DFT results

K2 O12 Pb1 Te3 (R$\bar{3}$m, no. 166) / DFT-r2SCAN / E$_{f}$ -1.3 eV atom⁻¹